Calculated properties

compound & symmetry & method & result \\
\hline
B7O6N3 & Cm & r2SCAN+rVV10 & total magnetic moment per formula unit 0.00 Bohr magnetons \\
AgPd3Mn2 & P4/mmm, tetragonal & r²SCAN & magnetic moment per formula unit 0.00 μB \\